Q: What does r2SCAN+U give for MnTaO4 (space group P-1)?
A: The first-order pressure coefficient of the electronic gap is -27.6 meV/GPa, the calculated volume deformation potential of the band gap a$_{V}$ is 4.53 eV, the calculated slope of the minimum direct gap vs. ln(V/V$_{0}$) is 4.57 eV, the slope of ln(magnetic moment) vs. ln(volume) is 0.26 and the bulk modulus −V(∂P/∂V) is 164 GPa.

Q: What does r2SCAN+rVV10 give for strontium tetrachloroaluminate (SrAl$_{2}$Cl$_{8}$) (space group P2/c)?
A: The first-order pressure coefficient of the electronic gap is -26.5 meV/GPa, the calculated volume deformation potential of the band gap a$_{V}$ is 0.35 eV, the calculated slope of the minimum direct gap vs. ln(V/V$_{0}$) is 0.35 eV and the bulk modulus −V(∂P/∂V) is 13.2 GPa.

Q: What does r2SCAN+rVV10 give for rhombohedral diantimony tritelluride (space group R$\bar{3}$m)?
A: The first-order pressure coefficient of the electronic gap is -146 meV/GPa, the calculated volume deformation potential of the band gap a$_{V}$ is 4.13 eV, the calculated slope of the minimum direct gap vs. ln(V/V$_{0}$) is 4.13 eV and the bulk modulus −V(∂P/∂V) is 28.3 GPa.
Experimentally, it has a bulk modulus of 44.8 GPa (single crystal).

Q: What does r2SCAN+rVV10 give for Sr$_{3}$Sc$_{2}$O$_{5}$Br$_{2}$ (space group I4/mmm)?
A: The first-order pressure coefficient of the electronic gap is 17.5 meV/GPa, the calculated volume deformation potential of the band gap a$_{V}$ is -0.94 eV, the calculated slope of the minimum direct gap vs. ln(V/V$_{0}$) is -0.36 eV and the bulk modulus −V(∂P/∂V) is 53.3 GPa.

Q: What does r2SCAN give for KCu(CO$_{3}$)F (space group Pmc2$_{1}$)?
A: The first-order pressure coefficient of the electronic gap is -18.1 meV/GPa, the calculated volume deformation potential of the band gap a$_{V}$ is 1.05 eV, the calculated slope of the minimum direct gap vs. ln(V/V$_{0}$) is 0.74 eV, the slope of ln(magnetic moment) vs. ln(volume) is -0.11 and the bulk modulus −V(∂P/∂V) is 58.1 GPa.

Task: estimate the r2SCAN+U result for strontium manganese diphosphate (SrMnP$_{2}$O$_{7}$) (space group P2$_{1}$/c).
Answer: first-order pressure coefficient of the electronic gap -11.6 meV/GPa, calculated volume deformation potential of the band gap a$_{V}$ 0.77 eV, calculated slope of the minimum direct gap vs. ln(V/V$_{0}$) 0.60 eV, slope of ln(magnetic moment) vs. ln(volume) 0.02 and bulk modulus −V(∂P/∂V) 66.2 GPa

Task: estimate the r2SCAN+U result for RbCrMo$_{2}$O$_{8}$ (space group P$\bar{3}$m1).
Answer: first-order pressure coefficient of the electronic gap -17.9 meV/GPa, calculated volume deformation potential of the band gap a$_{V}$ 0.51 eV, calculated slope of the minimum direct gap vs. ln(V/V$_{0}$) 0.44 eV, slope of ln(magnetic moment) vs. ln(volume) 0.04 and bulk modulus −V(∂P/∂V) 28.4 GPa

Q: What does r2SCAN+rVV10 give for Sr5Bi2Sb2 (space group Cmce)?
A: The first-order pressure coefficient of the electronic gap is -47.2 meV/GPa, the calculated volume deformation potential of the band gap a$_{V}$ is 1.62 eV, the calculated slope of the minimum direct gap vs. ln(V/V$_{0}$) is 1.01 eV and the bulk modulus −V(∂P/∂V) is 34.3 GPa.

Q: What does r2SCAN+rVV10 give for Rb$_{4}$Au$_{6}$S$_{5}$ (space group P$\bar{6}$2c)?
A: The first-order pressure coefficient of the electronic gap is -48.3 meV/GPa, the calculated volume deformation potential of the band gap a$_{V}$ is 1.10 eV, the calculated slope of the minimum direct gap vs. ln(V/V$_{0}$) is 1.10 eV and the bulk modulus −V(∂P/∂V) is 22.7 GPa.

Task: estimate the r2SCAN result for KSi$_{2}$N$_{3}$ (space group Cmc2$_{1}$).
Answer: first-order pressure coefficient of the electronic gap 3.8 meV/GPa, calculated volume deformation potential of the band gap a$_{V}$ -0.76 eV and bulk modulus −V(∂P/∂V) 199 GPa

Q: What does r2SCAN give for ErScS$_{3}$ (space group Pnma) (remark: 4f levels left out)?
A: The first-order pressure coefficient of the electronic gap is -30.0 meV/GPa, the calculated volume deformation potential of the band gap a$_{V}$ is 2.38 eV, the calculated slope of the minimum direct gap vs. ln(V/V$_{0}$) is 1.07 eV and the bulk modulus −V(∂P/∂V) is 79.3 GPa.

Q: What does r2SCAN+U give for Tl$_{4}$VF$_{7}$ (space group C2/m)?
A: The first-order pressure coefficient of the electronic gap is 6.3 meV/GPa, the calculated volume deformation potential of the band gap a$_{V}$ is -0.16 eV, the calculated slope of the minimum direct gap vs. ln(V/V$_{0}$) is -0.16 eV, the slope of ln(magnetic moment) vs. ln(volume) is 0.02 and the bulk modulus −V(∂P/∂V) is 25.8 GPa.

Task: estimate the r2SCAN+rVV10 result for C$_{6}$H$_{16}$Cu$_{2}$N$_{2}$O$_{12}$ (space group P$\bar{1}$).
Answer: first-order pressure coefficient of the electronic gap -19.7 meV/GPa, calculated volume deformation potential of the band gap a$_{V}$ 0.41 eV, calculated slope of the minimum direct gap vs. ln(V/V$_{0}$) 0.41 eV, slope of ln(magnetic moment) vs. ln(volume) 0.02 and bulk modulus −V(∂P/∂V) 20.7 GPa

Q: What does r2SCAN+rVV10 give for CH$_{6}$N$_{6}$O$_{5}$ (space group P$\bar{1}$)?
A: The first-order pressure coefficient of the electronic gap is 11.3 meV/GPa, the calculated volume deformation potential of the band gap a$_{V}$ is -0.31 eV, the calculated slope of the minimum direct gap vs. ln(V/V$_{0}$) is -0.40 eV and the bulk modulus −V(∂P/∂V) is 27.5 GPa.

Task: estimate the r2SCAN result for CaZr2IrO8 (space group Cmmm).
Answer: first-order pressure coefficient of the electronic gap 1.5 meV/GPa, calculated volume deformation potential of the band gap a$_{V}$ -0.27 eV, calculated slope of the minimum direct gap vs. ln(V/V$_{0}$) -0.27 eV, slope of ln(magnetic moment) vs. ln(volume) 0.17 and bulk modulus −V(∂P/∂V) 184 GPa

Task: estimate the r2SCAN+rVV10 result for Rb2BaO2 (space group P21/c).
Answer: first-order pressure coefficient of the electronic gap 192 meV/GPa, calculated volume deformation potential of the band gap a$_{V}$ -4.80 eV, calculated slope of the minimum direct gap vs. ln(V/V$_{0}$) -4.98 eV and bulk modulus −V(∂P/∂V) 25.0 GPa